compound & space group & functional & convex hull distance ΔE_hull [meV atom⁻¹] & cohesive energy Ec [eV/atom] & total density of states (TDOS) at EF [per eV per atom] & unrenormalized Sommerfeld coefficient γ0 [mJ/(mol K²)] & calculated density [g cm⁻³] \\
\hline
Mg2Cu3Ge & R-3m, rhombohedral & r2SCAN meta-GGA & 33 & 3.34 & 0.25 & 3.48 & 5.94 \\